Simulation summary

Crystal  Symmetry  Functional  Result
Sc2Ta3Ir5  P21/m  r²SCAN  volume of the conventional unit cell (40 atoms) 651.2 Å³
BiSbSe2Te  P2/m, no. 10  PBE+D3(BJ)  volume of the conventional unit cell 288.7 Å³; number of atoms in the cell 10
chalcopyrite BCuSe2  -  PBEsol  volume of the conventional unit cell (16 atoms) 264.7 Å³
Ag2Al2TeSe3  C2  r²SCAN  volume of the conventional unit cell 416.3 Å³; number of formula units Z 2; volume per atom 26.02 Å³